Simulation summary

| Crystal | Space group | Method | Remark | Result |
|---|---|---|---|---|
| Rb4CdNp3O12 | Im-3m | r2SCAN+U | - | distance to the convex hull 0.0 meV/atom; mass per unit volume 7.12 g/cm³ |
| C6H8N6O4 | P-1 | r2SCAN+rVV10 | - | distance to the convex hull 275 meV/atom; cohesion energy 4.68 eV atom⁻¹; mass per unit volume 1.79 g/cm³ |
| Na3Nd2HoSe6 | C2/m | r2SCAN+rVV10 | 4f levels left out | distance to the convex hull 4 meV/atom; mass per unit volume 5.27 g/cm³ |
| Ag2CoGaF7 weberite | - | r2SCAN+U | - | distance to the convex hull 8 meV/atom; mass per unit volume 5.47 g/cm³ |
| CsLiPu2S4 | Cmcm | r2SCAN+rVV10 | - | distance to the convex hull 0.0 meV/atom; cohesion energy 4.70 eV atom⁻¹; mass per unit volume 6.09 g/cm³; formation energy with SOC -1.918 eV atom⁻¹ |
| C13H9AlBCl6N | P-1 | r2SCAN+rVV10 | - | distance to the convex hull 144 meV/atom; cohesion energy 5.05 eV atom⁻¹; mass per unit volume 1.67 g/cm³ |
| RbK3Cd2Pb2 | Pm | r²SCAN | - | distance to the convex hull 3 meV/atom; cohesion energy 1.65 eV atom⁻¹; mass per unit volume 4.38 g/cm³; formation energy with SOC -0.286 eV atom⁻¹ |
| CeNpO2Te | I4mm | r²SCAN | - | distance to the convex hull 1 meV/atom; cohesion energy 6.33 eV atom⁻¹; mass per unit volume 8.40 g/cm³; formation energy with SOC -3.057 eV atom⁻¹ |
| C11H15N5OS2 | P-1 | r2SCAN+rVV10 | - | distance to the convex hull 244 meV/atom; cohesion energy 4.56 eV atom⁻¹; mass per unit volume 1.47 g/cm³ |
| K3SmAc2S6 | C2/m | r2SCAN+rVV10 | 4f levels left out | distance to the convex hull 12 meV/atom; mass per unit volume 4.31 g/cm³; formation energy with SOC -2.162 eV atom⁻¹ |
| LiH2I | Cmcm | r2SCAN+rVV10 | - | distance to the convex hull 22 meV/atom; cohesion energy 2.60 eV atom⁻¹; mass per unit volume 2.85 g/cm³; formation energy with SOC -0.655 eV atom⁻¹ |
| CsRbV2Br8 | R-3 | r2SCAN+U+rVV10 | - | distance to the convex hull 88 meV/atom; mass per unit volume 3.62 g/cm³ |
| CsLiSrI4 | P2_1/m | r2SCAN+rVV10 | - | distance to the convex hull 21 meV/atom; cohesion energy 3.18 eV atom⁻¹; mass per unit volume 4.22 g/cm³; formation energy with SOC -1.717 eV atom⁻¹ |
| Pr2(HPO3)3·H2O | P21/c | r²SCAN | 4f levels left out | distance to the convex hull 29 meV/atom; mass per unit volume 3.71 g/cm³ |
| KErIn2Br6 | R3 | r2SCAN+rVV10 | 4f levels left out | distance to the convex hull 43 meV/atom; mass per unit volume 4.31 g/cm³ |
| Ba2SnF8 | C2/m | r²SCAN | - | distance to the convex hull 35 meV/atom; cohesion energy 4.86 eV atom⁻¹; mass per unit volume 4.48 g/cm³; formation energy with SOC -3.554 eV atom⁻¹ |
| CsCo2RhCl8 | R-3 | r2SCAN+U+rVV10 | - | distance to the convex hull 65 meV/atom; mass per unit volume 3.59 g/cm³ |
| BaHfS3 | R-3 | r2SCAN+rVV10 | - | distance to the convex hull 88 meV/atom; cohesion energy 5.70 eV atom⁻¹; mass per unit volume 5.19 g/cm³; formation energy with SOC -2.074 eV atom⁻¹ |
| Y2Ti3O9 | Pnma | r²SCAN | - | distance to the convex hull 52 meV/atom; cohesion energy 6.95 eV atom⁻¹; mass per unit volume 4.71 g/cm³ |
| AgAlGeO4 | I-4 | r²SCAN | - | distance to the convex hull 63 meV/atom; cohesion energy 5.06 eV atom⁻¹; mass per unit volume 4.50 g/cm³ |
| Ti2ON2 | P1 | r²SCAN | - | distance to the convex hull 65 meV/atom; cohesion energy 6.48 eV atom⁻¹; mass per unit volume 4.43 g/cm³ |
| C20H24Cl6Sn2 | P-1 | r2SCAN+rVV10 | - | distance to the convex hull 88 meV/atom; cohesion energy 4.57 eV atom⁻¹; mass per unit volume 1.99 g/cm³; formation energy with SOC -0.244 eV atom⁻¹ |
| RbFe(SeO3)(SeO4) | R-3m | r2SCAN+U | - | distance to the convex hull 0.0 meV/atom; mass per unit volume 3.90 g/cm³ |
| α-CuMoO4 | P-1 | r²SCAN | - | distance to the convex hull 10 meV/atom; cohesion energy 5.12 eV atom⁻¹; mass per unit volume 4.29 g/cm³ |